When Ca₃Zn₂Sb₄ (calcium zinc antimonide) (space group C2/m, no. 12) is calculated with r2SCAN+rVV10, the optical absorption per unit volume of a small spherical particle in water between 400 and 700 nm is 6.3 μm²/μm³ and the optical absorption per unit volume of a small spherical particle in water between 700 and 1350 nm is 1.9 μm²/μm³. We ran HSE12 on a Cd substitutional on Tl (Cd(Tl)) in a sheet of CaTlI₃ (calcium thallium iodide) (1-in-6 replacement) and found that its theoretical maximum bandgap in the neighbourhood of the Fermi energy is 1.750 eV, its theoretical energy gap between occupied and unoccupied states is 1.563 eV, its cell spin magnetic moment is 1 μ_B and its highest spin magnetic moment among all atomic sites is 0.441 μ_B. We ran r2SCAN+U on the (103) surface plane of Ba₃Fe₂O₆ (barium iron oxide) (space group I4/mmm, no. 139) (outermost layer Ba, subsurface O, from the bulk band edges) and found that its surface ionisation energy is 3.35 eV. When BaLa₂In₂ intermetallic (space group P4/mbm, no. 127) is calculated with DFT-r2SCAN, the Ba-site V_zz is 9.48 ×10²¹ V/m², the asymmetry parameter η of the Ba EFG tensor is 0.00, the magnitude of the Ba quadrupole coupling constant is 54.1 MHz, the maximum barium nuclear quadrupole resonance (NQR) frequency is 27.0 MHz, the La-site V_zz is 8.62 ×10²¹ V/m² and the asymmetry parameter η of the La EFG tensor is 0.87. When Cu₂PdO₄ (copper palladium oxide) (space group P1̄, no. 2) is calculated with DFT-r2SCAN, the elastic stiffness constant C24 is 7.3 GPa, the elastic stiffness constant C25 is 5.5 GPa, the elastic stiffness constant C26 is -31.7 GPa, the elastic stiffness constant C34 is -1.7 GPa, the elastic stiffness constant C35 is 26.2 GPa and the elastic stiffness constant C36 is 3.8 GPa. We ran DFT-HSE06 on RbAgMn₂Br₈ (rubidium silver manganese bromide) (space group P3̄, no. 147) and found that its magnitude of the largest Mn magnetic moment within atomic spheres is 4.29 μ_B, its magnitude of the largest Ag magnetic moment within atomic spheres is 0.38 μ_B and its magnitude of the largest Br magnetic moment within atomic spheres is 0.13 μ_B. When a half-Heusler PbPtHf(110) slab (space group F4̄3m, no. 216) (11.3 Å thick) is calculated with DFT (LDA) (remark: doubtful: it includes the strain energy of another functional's geometry), the surface energy is 1.83 J m⁻². We ran r2SCAN with HSE06 band edges on Sm on Mg's site in MgB2C2 (space group Cmce) (site 8f at 0 0.22 0.49, in the growth that favours it most) and found that its defect formation energy E^f for a mid-gap Fermi level is 0.83 eV. When CrFe₃Si₄ (chromium iron silicide) (space group Im3̄m, no. 229) is calculated with r2SCAN+DMFT at 600 K with a fixed double counting, the change in resistivity ρ on lowering the assumed scattering rate from Γ to Γ/10 is 71 %. When ZrTiRh2 (space group P4/mmm) is calculated with DFT-r2SCAN, the lightness in the CIE L*a*b* color space is 78, the CIELAB a* is 1, the b* (CIELAB color) is 8 and the chroma in the CIE L*a*b* colour space is 8. When hole carriers in Ba₄PtO₆ (barium platinum oxide) (space group R3̄c, no. 167) is calculated with r2SCAN+SOC, the peak thermoelectric power factor per relaxation time at 300 K is 4.3 ×10¹⁰ W/(m K² s), the peak thermoelectric power factor per relaxation time at 600 K is 5.6 ×10¹⁰ W/(m K² s) and the peak thermoelectric power factor per relaxation time at 900 K is 6.3 ×10¹⁰ W/(m K² s). When Co₂SnTa₄Se₁₂ (cobalt tin tantalum selenide) (space group C2/m, no. 12) is calculated with r2SCAN+rVV10, the total DOS at the Fermi energy calculated with SOC is 0.09 per eV per atom.